crystal, space group, theory, electron density of states mass [m_e], effective density of conduction states at 300 K [per cm³], distance to the next conduction band of its spin [eV], hole mass [m_e], hole density of states mass [m_e], effective density of valence states at 300 K [per cm³]
Cu3O16P4Ti, Pm, r²SCAN, 2.9, 1.2e+20, 0.08, 2.8, 7.0, 4.7e+20